DFT results

Sm2SiO4Se in Pbcm was studied in Slack's formula on r2SCAN's elastic constants, where its lattice thermal conductivity at 300 K by Slack's formula equals 4.3 W/(m K).